{"formula": "LaY5AsP5", "sg": "P1, triclinic", "xc": "DFT (r2SCAN)", "mean distance from P to its 6 nearest neighbours [Å]": 2.881}